Computed values

MgFeTeO6 in P312 by r²SCAN+U -> single-axis rms displacement u_rms (Mg, 0 K) 0.056 Å, single-axis rms displacement u_rms (Fe, 0 K) 0.037 Å, single-axis rms displacement u_rms (Te, 0 K) 0.030 Å, single-axis rms displacement u_rms (O, 0 K) 0.054 Å
RbBi2Br7 in P-1, triclinic by r²SCAN+rVV10 -> single-axis rms displacement u_rms (Rb, 0 K) 0.072 Å, single-axis rms displacement u_rms (Bi, 0 K) 0.041 Å, single-axis rms displacement u_rms (Br, 0 K) 0.059 Å
Sc2CoSi2 in C2/m, monoclinic by DFT (r2SCAN) -> single-axis rms displacement u_rms (Sc, 0 K) 0.044 Å, single-axis rms displacement u_rms (Co, 0 K) 0.040 Å, single-axis rms displacement u_rms (Si, 0 K) 0.047 Å
Sr3CrN3 in P63/m, hexagonal by DFT (r2SCAN) -> single-axis rms displacement u_rms (Sr, 0 K) 0.042 Å, single-axis rms displacement u_rms (Cr, 0 K) 0.040 Å, single-axis rms displacement u_rms (N, 0 K) 0.062 Å